DFT results

Q: What does r2SCAN meta-GGA give for PtCo₄Fe₃ in P4/mmm?
A: The magnetisation is 2.01 T and the spin polarisation at Fermi level is -53 %.

Task: estimate the r2SCAN meta-GGA result for Cd₂AcLiO₄ in Cmcm.
Answer: energy of formation -2.09 eV per atom